First-principles data

| crystal | symmetry | functional | ε″ (interband, 0.5 eV) | ε″ (interband, 0.75 eV) | ε″ (interband, 1 eV) | ε″ (interband, 1.25 eV) | ε″ (interband, 1.5 eV) | ε″ (interband, 2 eV) |
|---|---|---|---|---|---|---|---|---|
| Sc3Mg2Pd | #65 | r2SCAN | 78 | 46 | 31 | 22 | 19 | 14 |